DFT results

In₄NP₂As (#115) (Pmm2-ordered, unlike-pair fraction 57%) was studied in DFT-PBEsol (remark: doubtful: a label or description may not fit the structure that was computed), where its energy relative to the Pmm2 order with 29% unlike pairs equals -3.906 meV/atom.